First-principles data

According to r2SCAN, Ba4Au3Al (No. 25) has a unit-cell volume of 278.9 Å³ and a number of atoms in the cell of 8.